Simulation summary

monoclinic Ag1 Al1 Y1 (space group C2/m)
functional: r²SCAN
field gradient Vzz (Y): 2.61 ×10²¹ V/m²
field gradient's asymmetry (Y): 0.83
field gradient Vzz (Ag): 5.82 ×10²¹ V/m²
field gradient's asymmetry (Ag): 0.15
field gradient Vzz (Al): 1.86 ×10²¹ V/m²
field gradient's asymmetry (Al): 0.00

RbAgCoBr5 (space group C2/c)
functional: r2SCAN+U+rVV10
field gradient Vzz (Co): -2.18 ×10²¹ V/m²
field gradient's asymmetry (Co): 0.06
quadrupole coupling size (Co): 22.1 MHz
highest NQR line (Co): 4.74 MHz

CaCo2SbN (space group Cmcm)
functional: r²SCAN
field gradient Vzz (N): -2.53 ×10²¹ V/m²
field gradient's asymmetry (N): 0.84
quadrupole coupling size (N): 1.25 MHz
highest NQR line (N): 1.20 MHz

YAuOSe (space group P4/nmm)
functional: r²SCAN
field gradient Vzz (Se): 25.0 ×10²¹ V/m²
field gradient's asymmetry (Se): 0.00

Zr2TiNbN (space group P4/mmm)
functional: r²SCAN
field gradient Vzz (Zr): -9.46 ×10²¹ V/m²
field gradient's asymmetry (Zr): 0.14
quadrupole coupling size (Zr): 40.3 MHz
highest NQR line (Zr): 12.0 MHz
field gradient Vzz (Ti): -10.4 ×10²¹ V/m²
field gradient's asymmetry (Ti): 0.00

tetragonal La4 Mg2 O12 Ru1 Sr2 (space group I4/mmm)
functional: r²SCAN
field gradient Vzz (Sr): -7.63 ×10²¹ V/m²
field gradient's asymmetry (Sr): 0.00
quadrupole coupling size (Sr): 56.3 MHz
highest NQR line (Sr): 9.38 MHz
field gradient Vzz (Mg): 3.23 ×10²¹ V/m²
field gradient's asymmetry (Mg): 0.00

orthorhombic Ni1 Pt2 W1 (space group Pmmm)
functional: r²SCAN
field gradient Vzz (W): 8.54 ×10²¹ V/m²
field gradient Vzz (Ni): 4.65 ×10²¹ V/m²
field gradient's asymmetry (Ni): 0.44
quadrupole coupling size (Ni): 18.2 MHz
highest NQR line (Ni): 9.39 MHz

hexagonal C2 Mn4 Si1 Zn1 (space group P$\bar{6}$m2)
functional: r²SCAN
field gradient Vzz (C): 0.39 ×10²¹ V/m²
field gradient's asymmetry (C): 0.00